Task: estimate the LAK result for Ba2GaO6Os (Fm-3m) (remark: not the ground state; doubtful: a missing or small moment may come from starting with too little spin, or none).
Answer: cell volume 527.8 Å³ and number of atoms in the cell 40